We ran r2SCAN on Ti$_{5}$InSb$_{2}$ (space group No. 140) and found that its distance to the convex hull is 0.0 meV per atom, its cohesive energy is 4.35 eV atom⁻¹, its DOS at E$_{F}$ is 0.69 per eV per atom, its unrenormalized Sommerfeld coefficient γ$_{0}$ is 12.96 mJ/(mol K²), its ρ$_{calc}$ is 6.66 g/cm^3 and its DFT+SOC formation energy is -0.483 eV atom⁻¹.

We ran r2SCAN on LaAg$_{5}$Se$_{4}$ (space group No. 71) and found that its distance to the convex hull is 52 meV per atom, its cohesive energy is 3.48 eV atom⁻¹, its DOS at E$_{F}$ is 0.003 per eV per atom, its unrenormalized Sommerfeld coefficient γ$_{0}$ is 0.07 mJ/(mol K²) and its ρ$_{calc}$ is 6.76 g/cm^3.

When Pt$_{2}$Ga$_{2}$Te$_{5}$ (space group No. 12) is calculated with PET-MAD, harmonic, on a structure that the potential relaxed and DFT didn't, the MLIP ratio of the top to the bottom of the first phonon gap (1 if gapless) is 1.32, the MLIP zero-point energy E$_{ZPE}$ is 22.3 meV per atom and the vibrational entropy at 298 K by a learned potential is 380.7 J/(mol K).

When Ca$_{4}$InGa$_{3}$ (space group No. 25) is calculated with r2SCAN, the distance to the convex hull is 18 meV per atom, the cohesive energy is 2.94 eV atom⁻¹, the DOS at E$_{F}$ is 0.42 per eV per atom, the unrenormalized Sommerfeld coefficient γ$_{0}$ is 7.84 mJ/(mol K²) and the ρ$_{calc}$ is 3.74 g/cm^3.

When CoNi$_{3}$ (space group No. 166) is calculated with PBEsol+DMFT, the electronic specific heat coefficient C$_{el}$/T is 70.84 mJ/(mol K²).

We ran r2SCAN on La$_{2}$Pt$_{5}$Zn$_{3}$ (space group No. 72) and found that its distance to the convex hull is 71 meV per atom, its cohesive energy is 4.96 eV atom⁻¹, its DOS at E$_{F}$ is 0.28 per eV per atom, its unrenormalized Sommerfeld coefficient γ$_{0}$ is 6.7 mJ/(mol K²), its ρ$_{calc}$ is 12.5 g/cm^3 and its DFT+SOC formation energy is -0.860 eV atom⁻¹.

When Ni9IrGe2 (space group P4/mmm) is calculated with r2SCAN, the distance to the convex hull is 43 meV per atom, the cohesive energy is 4.85 eV atom⁻¹, the DOS at E$_{F}$ is 0.86 per eV per atom, the unrenormalized Sommerfeld coefficient γ$_{0}$ is 24.4 mJ/(mol K²), the ρ$_{calc}$ is 10.64 g/cm^3 and the DFT+SOC formation energy is -0.126 eV atom⁻¹.

When AgGa$_{3}$Al$_{12}$ (space group No. 123) is calculated with r2SCAN, the distance to the convex hull is 129 meV per atom, the cohesive energy is 3.28 eV atom⁻¹, the DOS at E$_{F}$ is 0.36 per eV per atom, the unrenormalized Sommerfeld coefficient γ$_{0}$ is 13.6 mJ/(mol K²) and the ρ$_{calc}$ is 3.98 g/cm^3.

We ran PET-OMAD-S (machine-learned potential) on TiSn$_{3}$O$_{8}$ (space group No. 21) and found that its coefficient of linear expansion at 300 K averaged over the three principal axes is 1.765 ×10⁻⁶ K⁻¹, its Grüneisen γ(300 K) is 0.349, its heat capacity at constant pressure (300 K) is 227.3 J/(mol K) and its standard entropy at 298.15 K is 228.0 J/(mol K).

When Co$_{2}$CrGa (space group No. 225) is calculated with r2SCAN, the isochoric heat capacity C$_{V}$ at T = 50 K is 14.0 J/(mol K), the isochoric heat capacity C$_{V}$ at T = 100 K is 49.6 J/(mol K), the isochoric heat capacity C$_{V}$ at T = 200 K is 81.6 J/(mol K), the isochoric heat capacity C$_{V}$ at T = 298 K is 91.2 J/(mol K), the isochoric heat capacity C$_{V}$ at T = 600 K is 97.6 J/(mol K) and the isochoric heat capacity C$_{V}$ at T = 1000 K is 98.8 J/(mol K).

We ran r2SCAN on MgFe$_{4}$Sn$_{6}$ (space group No. 121) and found that its distance to the convex hull is 172 meV per atom, its cohesive energy is 3.49 eV atom⁻¹, its DOS at E$_{F}$ is 0.42 per eV per atom, its unrenormalized Sommerfeld coefficient γ$_{0}$ is 10.9 mJ/(mol K²), its ρ$_{calc}$ is 7.31 g/cm^3 and its DFT+SOC formation energy is 0.138 eV atom⁻¹.

When RuCo$_{4}$Al$_{5}$ (space group No. 123) is calculated with PBEsol+DMFT, the electronic specific heat coefficient C$_{el}$/T is 9.73 mJ/(mol K²).

We ran r2SCAN, quasi-harmonic to first order, at constant pressure, with the electrons' part, if any on TaCu$_{3}$ (space group No. 129) and found that its C$_{p}$(300 K) from r2SCAN is 98.0 J/(mol K).

We ran r2SCAN on hR24-WB$_{3}$ and found that its vibrational entropy at 50 K is 1.6 J/(mol K), its vibrational entropy at 100 K is 8.8 J/(mol K), its vibrational entropy at 200 K is 27.6 J/(mol K), its vibrational entropy at 298 K is 46.8 J/(mol K), its vibrational entropy at 600 K is 97.2 J/(mol K) and its vibrational entropy at 1000 K is 142.8 J/(mol K).

We ran PBEsol on elpasolite Cs$_{2}$KAlF$_{6}$ (space group No. 225) and found that its min. optical phonon freq. at Γ (imag. as negative) is 68.36 1/cm, its coefficient of linear expansion at 300 K averaged over the three principal axes is 27.13 ×10⁻⁶ K⁻¹, its Grüneisen γ(300 K) is 1.591, its heat capacity at constant pressure (300 K) is 226.3 J/(mol K) and its standard entropy at 298.15 K is 308.7 J/(mol K).

We ran PBEsol+DMFT on HfNb2VN4 (space group P3m1) and found that its electronic specific heat coefficient C$_{el}$/T is 4.536 mJ/(mol K²).